DFT results

We ran r²SCAN on CrPtNi6 [P4/mmm, no. 123] (remark: another spin order may be lower) and found that its magnetic moment is 2.74 μB/formula unit. When ZrAu2 [I4/mmm, no. 139] is calculated with r2SCANh, the net moment per formula unit is 0.1 μB. When Fe6GaIn [P4/mmm, no. 123] is calculated with r²SCAN (remark: another spin order may be lower), the total spin moment per formula unit is 15.01 μB. When HgGeS [P21/m] is calculated with r2SCAN+rVV10, the total magnetic moment per formula unit is 0.00 μ_B. We ran r2SCAN+U on CoSb2O4 [P42/m, no. 84] and found that its total magnetic moment per formula unit is 0.00 μB. We ran r2SCAN+rVV10 on Cs2KLiBr4 [P21212] and found that its total magnetic moment per formula unit is 0.00 μ_B. When Bi3InTa12O36 [Cm, no. 8] is calculated with r2SCANh, the total spin moment is 0.00 μB/formula unit. We ran LDA on TaZrCrRu [P4mm, no. 99] and found that its net moment is 0.40 μB/formula unit. When Li2Cd2In [P4/mbm, no. 127] is calculated with r²SCAN, the total spin moment is 0.00 μB/formula unit. When CeCo4B4-type LuRh4B4 is calculated with PBE, the total magnetic moment per formula unit is 0.00 μB. We ran PBE+U on RbKVF5 [C2/m, no. 12] and found that its total spin moment is 0.00 μB/formula unit. We ran r2SCAN+U on Na2SrNpBr8 [P2/m] and found that its magnetic moment is 0.00 μB per formula unit. When Cu16Cd7CoO32 [C2, no. 5] is calculated with r2SCAN+U (remark: the magnetic order is undecided), the net moment is 3.00 μB/formula unit. We ran PBE on BaSnF6 [P63/mmc, no. 194] and found that its net moment per formula unit is 0.00 μB. When Sc2Ti3Si4 [Pnma, no. 62] is calculated with r²SCAN (remark: the magnetic order is undecided), the total spin moment per formula unit is 1.16 μB. When Ca2Mn3Fe [C2, no. 5] is calculated with r²SCAN, the magnetic moment per formula unit is 0.00 μB. We ran r²SCAN on Zr8Pb3C7 [R-3m, no. 166] and found that its total magnetic moment per formula unit is 0.00 μB. When GaCrMoTe4 [P4/nmm, no. 129] is calculated with r2SCAN+rVV10 (remark: the magnetic order is undecided), the total magnetic moment per formula unit is 0.00 μB. We ran r²SCAN on CeCuGe [P63/mmc, no. 194] (remark: the magnetic order is undecided) and found that its total spin moment is 1.03 μB per formula unit. When SrNi2F6 [P-31m, no. 162] is calculated with WC, the total magnetic moment per formula unit is 4.00 μB. When Sr4VMoO8 [C2/m, no. 12] is calculated with r2SCAN+U, the total magnetic moment per formula unit is 0.00 μB. When Hf3Re [Immm, no. 71] is calculated with PBEsol, the net magnetisation is 0.00 μB per formula unit. We ran LDA on Fe2CoPd [Amm2, no. 38] (remark: another spin order may be lower) and found that its magnetic moment is 7.36 μB per formula unit. When Sc2CoPdC [P4/mmm, no. 123] is calculated with r²SCAN, the total spin moment is 0.00 μB/formula unit.